Q: What does DFT-r2SCAN give for Ca2Sn3O8 (space group P63mc)?
A: The 50 K vibrational entropy is 17 J/(mol K), the 100 K vibrational entropy is 60 J/(mol K), the 200 K vibrational entropy is 159 J/(mol K), the 298 K vibrational entropy is 248 J/(mol K), the 600 K vibrational entropy is 445 J/(mol K) and the 1000 K vibrational entropy is 603 J/(mol K).

Task: estimate the DFT-r2SCAN result for glassy iron-tantalum-phosphorus (64 at.% Fe, 16 at.% Ta and 20 at.% P) (remark: a learned potential made the glass).
Answer: vibrational entropy (300 K) 3.58 k_B per atom and zero-point energy 38.6 meV atom⁻¹

Q: What does DFT-r2SCAN give for Y3ScSi2C (space group Immm)?
A: The hull distance is 44 meV atom⁻¹, the E_coh is 5.52 eV per atom, the Fermi-level density of states is 0.07 per eV per atom, the unenhanced Sommerfeld coefficient γ is 1.19 mJ/(mol K²) and the ρ_calc is 4.08 g/cc.

Q: What does PBEsol+DMFT give for the Ni8Sn2Sb(001) surface (space group Immm) (5.5 Å slab)?
A: The electronic heat capacity coefficient is 45.92 mJ/(mol K²).

Task: estimate the PBEsol+DMFT result for CoNi3Te8 (space group R-3).
Answer: electronic heat capacity coefficient 24.66 mJ/(mol K²)

Task: estimate the PBEsol+DMFT result for CoGe2 (space group I4/mcm).
Answer: electronic heat capacity coefficient 3.924 mJ/(mol K²)

Q: What does PBEsol+DMFT give for Hf2Co6B (space group Fm-3m)?
A: The electronic heat capacity coefficient is 33.894 mJ/(mol K²).

Task: estimate the PBEsol+DMFT result for Zr2VMnGe2 (space group P-4m2).
Answer: electronic heat capacity coefficient 32.106 mJ/(mol K²)

Q: What does DFT-r2SCAN give for BaPt2AlSn (space group P21/m)?
A: The hull distance is 137 meV atom⁻¹, the E_coh is 4.93 eV per atom, the Fermi-level density of states is 0.63 per eV per atom, the unenhanced Sommerfeld coefficient γ is 7.35 mJ/(mol K²), the ρ_calc is 9.76 g/cc and the energy of formation including the spin-orbit interaction is -0.858 eV per atom.

Task: estimate the r2SCAN, harmonic, at constant volume result for Ti3NbC (space group C2/m).
Answer: harmonic heat capacity at 298 K by r2SCAN 105.5 J/(mol K)

Q: What does DFT-r2SCAN give for Cs2RuO4 (space group Pnma)?
A: The 50 K vibrational entropy is 54.6 J/(mol K), the 100 K vibrational entropy is 117.6 J/(mol K), the 200 K vibrational entropy is 201.6 J/(mol K), the 298 K vibrational entropy is 257.6 J/(mol K), the 600 K vibrational entropy is 366.8 J/(mol K) and the 1000 K vibrational entropy is 452.9 J/(mol K).

Task: estimate the DFT-r2SCAN result for MgZnSeS (space group P3m1).
Answer: heat capacity at constant volume (50 K) 25.2 J/(mol K), heat capacity at constant volume (100 K) 54.8 J/(mol K), heat capacity at constant volume (200 K) 82.0 J/(mol K), heat capacity at constant volume (298 K) 90.8 J/(mol K), heat capacity at constant volume (600 K) 97.6 J/(mol K) and heat capacity at constant volume (1000 K) 98.8 J/(mol K)